Simulation summary

At the r2SCAN+rVV10 level, In2CuCa [Cmcm, No. 63] shows a formation energy per atom of -0.4 eV atom⁻¹. According to r2SCAN+rVV10, H3OCl [R3m, No. 160] has a formation energy per atom of -1.0 eV atom⁻¹. According to r²SCAN, Al2AgTi [I-4m2, No. 119] has a formation energy per atom of -0.2 eV atom⁻¹. At the r2SCAN+U level, Ti4O7 [C2/m, No. 12] shows a formation energy per atom of -3.2 eV atom⁻¹. Experiment gives Ti4O7 (P-1) a formation enthalpy of -3.2078 eV/atom (single crystal, 298.15 K, 3rd law equilibria). According to r2SCAN+rVV10, Zr3N2Te2I2 [C2/m, No. 12] has a formation energy per atom of -1.4 eV atom⁻¹. At the r2SCAN+U level, Mo3Li2F12 [P2_1/c, No. 14] shows a formation energy per atom of -2.8 eV atom⁻¹. According to r²SCAN, Co2ReVSi2 [Imm2, No. 44] has a formation energy per atom of -0.4 eV atom⁻¹. At the r2SCAN+D4 level, Hg2SbF7 [Cmcm] shows a formation energy per atom of -2.1 eV atom⁻¹.